First-principles data

When Ga$_{2}$Al$_{2}$In$_{3}$P$_{7}$ (Imm2) is calculated with PBEsol, the lowest zone-center optical phonon frequency (negative if imaginary) is 52.43 cm^-1. When Ag16HfTa14MoO48 (R3) is calculated with r2SCANh, the theoretical band gap is 2.67 eV. When TiRuTeO$_{7}$ (C2) is calculated with r2SCAN+rVV10, the ΔH$_{f}$ is -1.77 eV/atom. When a-Zr$_{0.31}$Ti$_{0.28}$Al$_{0.23}$Lu$_{0.18}$O$_{1.8}$ is calculated with r2SCAN with HSE06's shift (remark: a learned potential made the glass), the theoretical Tauc gap is 4.374 eV and the index of refraction at 633 nm is 2.084. When MgB$_{4}$ (Pnma) is calculated with HSE06 with spin–orbit coupling, the Seebeck coefficient S (undoped, DOS scattering, 600 K) is 543 μV K⁻¹ and the Seebeck coefficient S (undoped, DOS scattering, 900 K) is 372 μV K⁻¹. When a (130) slab of Y$_{2}$Ni$_{4}$Ga$_{3}$ (Cmce) (without spin polarization) is calculated with r2SCAN, the γ$_{surf}$ is 1.47 J m⁻². Experiment gives KBr (Pm-3m) a bulk modulus of 17 GPa (CsCl structure, high-pressure phase, equation-of-state fit extrapolated to zero pressure, high-pressure X-ray diffraction). Experiment gives KBr (NaCl structure, Fm-3m) a pressure slope of the gap of 180 meV/GPa (from shift of lowest exciton absorption peak, up to 3 kbar, UV absorption under pressure). We ran r2SCAN+rVV10 on B2 KBr and found that its ∂E$_{g}$/∂p is 185 meV/GPa, its theoretical band gap volume deformation potential is -3.91 eV, its theoretical rate of change of the minimum vertical gap with the natural logarithm of volume is -4.24 eV and its bulk modulus is 21.1 GPa. We ran r2SCAN on Mg6Cu7 (R-3m) and found that its number of interstitial electrons per formula unit is 0.43. When VNi$_{5}$Al$_{4}$ (P4/mmm) is calculated with r2SCAN, the critical temperature for antiferromagnetic order is 155 K, the mean-field estimate of the ordering temperature is 318 K, the asymptotic Curie temperature is 318 K and the spin-wave bandwidth is 145 meV. We ran r2SCAN with HSE06 band edges on Al on Zn's site in CuZnGaSe3 (Cm) (in the growth that favours it most) and found that its formation energy ΔE$_{f}$ with the Fermi level at the center of the bandgap is 0.36 eV. We ran r2SCAN on Cs$_{2}$Cd$_{2}$F$_{7}$ (C2/m) and found that its ΔH$_{f}$ is -2.42 eV/atom. In the lab, CuI (F-43m) shows a C11 of 45.1 GPa (sphalerite) and a C12 of 30.7 GPa (sphalerite). We ran B3LYP on gamma-CuI and found that its polycrystalline shear modulus G is 13.9 GPa, its tensile modulus (isotropic) is 36.4 GPa, its polycrystalline Poisson's ratio ν is 0.306, its C$_{11}$ is 42.3 GPa, its C$_{12}$ is 25.6 GPa and its C$_{13}$ is 25.6 GPa. When C$_{24}$H$_{20}$Br$_{2}$N$_{2}$O$_{4}$ (P$\bar{1}$) is calculated with r2SCAN+rVV10, the shear modulus is 6.2 GPa, the E is 15.8 GPa, the Poisson's ratio (μ) is 0.27, the volumetric mass density is 1.79 g/cm3, the bulk modulus is 11.2 GPa and the universal anisotropy is 2.2. We ran r2SCAN on Hf$_{5}$Sn$_{3}$ (P6$_{3}$/mcm) and found that its density of states at the Fermi level with spin-orbit coupling is 0.48 per eV per atom. We ran r2SCAN on Mg$_{6}$MnS$_{8}$ (Fm$\bar{3}$m) and found that its B/G ratio is 1.48, its longitudinal sound velocity is 6.98 km/s, its transverse speed of sound is 4.16 km/s, its average sound velocity is 4.61 km/s, its Debye temperature is 520 K and its theoretical minimum κ$_{L}$ is 1.2 W/mK. We ran r2SCAN on WNi$_{4}$Pt (F$\bar{4}$3m) and found that its mean net atomic charge of W from Bader analysis is 1.08 e, its mean net atomic charge of Ni from Bader analysis is -0.09 e and its mean net atomic charge of Pt from Bader analysis is -0.73 e. We ran r2SCAN on NaCl-type GaTe (T = 300 K) and found that its ω at 50% κ$_{ph}$ accumulation (100 nm grains) is 74 cm^-1 and its ω at 90% κ$_{ph}$ accumulation (100 nm grains) is 102 cm^-1. When Cs2PtCl4F2 (I4/mmm) is calculated with r2SCAN+rVV10, the effective hole mass parallel to the ab plane is 2.0 m_e. When MgMn$_{5}$Ti(PO$_{4}$)$_{6}$ (P1) is calculated with r2SCAN+U, the theoretical direct gap E$_{g}$^dir is 0.35 eV. We ran r2SCAN on LuHfNO$_{2}$ (Imma) (at 2.5 GPa) and found that its average volume per atom is 12.5 Å³ per atom. We ran optPBE-vdW on InSCl (P3m1) and found that its average volume per atom is 29.1 Å³ per atom. When WRhPd (Cmcm) is calculated with r2SCAN, the perceptual lightness L* is 82, the redness (a*) is -1, the color parameter b* is 1 and the C*$_{ab}$ is 2. We ran r2SCAN+rVV10 on CrSb$_{2}$S$_{4}$Br (C2/m) and found that its nearest-neighbour bond length d(Cr–S) is 2.44 Å, its nearest-neighbour bond length d(Sb–S) is 2.55 Å and its nearest-neighbour bond length d(Sb–Br) is 3.16 Å. When C$_{8}$H$_{8}$Cl$_{4}$N$_{4}$Zn (Cmcm) is calculated with r2SCAN+rVV10, the average volume per atom is 11.8 Å³ per atom.